Computed values

| Compound | Space group | Method | Result |
|---|---|---|---|
| orthorhombic Zn2NiPt | Pmmm | PBE | unit-cell volume (Z = 1) 53.64 Å³ |
| trigonal Zn2HgMgTe4 | P3m1 | PET-OMat-S (machine-learned potential) | unit-cell volume 260.8 Å³; number of formula units Z 1; volume per atom 32.60 Å³ |
| hexagonal TaB2 | - | r²SCAN | unit-cell volume (Z = 1) 27.34 Å³ |
| monoclinic K2C2O4 | P21/c | r2SCAN+rVV10 | unit-cell volume (Z = 2) 220.6 Å³ |
| BaYAgSe3 | Cmcm | r2SCAN+rVV10 | unit-cell volume (Z = 4) 640.3 Å³ |
| trigonal Re2NbS3Se3 | P3m1 | r2SCAN+D3(BJ) | unit-cell volume (9 atoms) 176.5 Å³; volume per atom 19.61 Å³ |
| tetragonal RuB | I41md | r²SCAN | unit-cell volume 80.96 Å³; number of atoms in the cell 8; volume per atom 10.12 Å³ |
| monoclinic SnGeSeTe | Pm | PBEsol | unit-cell volume (4 atoms) 108.2 Å³ |
| PaSnGe | Cmcm | r²SCAN | unit-cell volume (12 atoms) 285.8 Å³ |
| monoclinic TiAl2AuS5 | Pc | r2SCAN+rVV10 | unit-cell volume 1385 Å³; number of atoms in the cell 72 |
| orthorhombic Ni4TiZrSi4 | Cmmm | LDA | unit-cell volume 253.2 Å³; number of formula units Z 2 |
| monoclinic Cu4C4N4Se3S | Cm | HSE06 | unit-cell volume 633.3 Å³; number of atoms in the cell 32 |